As measured, CsMnO4 (Pnma) has a density of 3.597 g/cm³ (orthorhombic). r2SCAN gives CsMnO<sub>4</sub> in Pnma, no. 62 a shear modulus of 6.8 GPa, a Young's modulus of 17.9 GPa, a Poisson ratio of 0.32, a density of 3.64 g/cm³, a hydrostatic bulk modulus of 16.2 GPa and a universal anisotropy index of 1.2.